First-principles data

Q: What does DFT (PBEsol) give for ordered BeSiAs$_{1.5}$P$_{0.5}$ (space group Pm, no. 6) (remark: doubtful)?
A: The harmonic mean of the directional hole effective masses is 0.277 mₑ.